compound, symmetry, method, real part ε1 of the complex permittivity for 633 nm light, absorptive part ε2 of the complex permittivity for 633 nm light
tetragonal intermetallic Pd₄Au₃In, "I4/mmm, No. 139", DFT-r2SCAN, -8.5, 18
orthorhombic intermetallic ZrZn₄, "Imma, No. 74", DFT-r2SCAN, -2.9, 21
orthorhombic intermetallic V₂WFe, "Pmma, No. 51", DFT-r2SCAN, -2.3, 29
tetragonal Ba₄Pd₂O (barium palladium oxide), "I4/mmm, No. 139", DFT-r2SCAN, 6.2, 10